According to DFT-PBEsol, aluminium nitride (AlN) (under biaxial strain of +1% in the (0001) plane) has a computed band gap of 3.86 eV. Measurements on unstrained AlN (adamantine, P63mc) find a band gap of 6.2 eV (300 K).

According to r²SCAN+rVV10, Ba2PtS3 in Immm, #71 has a formation energy of -1.72 eV per atom.